Simulation summary

r2SCAN+rVV10 gives monoclinic BiS<sub>6</sub>Y<sub>3</sub> (space group C2/m) a magnetic moment of 0.00 μB per formula unit. r²SCAN predicts that orthorhombic KN<sub>8</sub>Nb<sub>4</sub>Rb<sub>3</sub> (space group P2<sub>1</sub>2<sub>1</sub>2<sub>1</sub>) has a net moment of 0.00 μB/formula unit. r²SCAN predicts that orthorhombic AsBiCa<sub>2</sub>O<sub>6</sub> (space group Cmcm) has a magnetic moment of 0.00 μB per formula unit. r²SCAN gives rhombohedral Al<sub>3</sub>MnS<sub>8</sub>Zn<sub>2</sub> (space group R-3m) a net moment of 4.00 μB/formula unit. r²SCAN gives hexagonal Be<sub>9</sub>N<sub>8</sub>Sc<sub>2</sub> (space group P6<sub>3</sub>/mmc) a net moment of 0.00 μB/formula unit. r2SCAN+U gives trigonal MnS<sub>6</sub>Ti<sub>2</sub> (space group P-3m1) (remark: the magnetic order is undecided) a net moment of 3.00 μB/formula unit. MS-B86bl predicts that trigonal CoCs<sub>2</sub>F<sub>6</sub>Li (space group P-3m1) (remark: other calculations of this phase find no net moment) has a total magnetic moment of 4.0 μB per formula unit. r2SCAN+rVV10 predicts that trigonal AgAuI<sub>2</sub> (space group P3<sub>2</sub>21) has a net magnetic moment of 0.00 μB/formula unit. r2SCAN+rVV10 predicts that L21 GaMnNi<sub>2</sub> has a magnetic moment of 4.73 μB/formula unit. r2SCAN+U gives monoclinic O<sub>5</sub>RbTcV (space group C2/c) a total spin moment per formula unit of 0.00 μB. r²SCAN gives orthorhombic Co<sub>2</sub>O<sub>4</sub>Ru (space group Imma) (remark: other calculations of this phase find no net moment) a total magnetic moment of 2.62 μB per formula unit. r²SCAN predicts that tetragonal CrHf<sub>2</sub>Ir (space group P4/mmm) has a magnetic moment of 0.99 μB/formula unit. r2SCAN+U+rVV10 predicts that trigonal Ag<sub>2</sub>Br<sub>9</sub>NiRb<sub>3</sub> (space group P-3m1) has a net moment m per formula unit of 0.00 μ_B. HSE06+D3 gives Cu2ZrF6 (space group P-31m) a total magnetic moment of 0.00 μB per formula unit. GGA-PBE predicts that La2FeGa8 (space group P4/mmm) has a net magnetic moment of 0.00 μB/formula unit. r²SCAN gives cubic AlFe<sub>4</sub>Y (space group F-43m) a total magnetic moment of 9.35 μB per formula unit.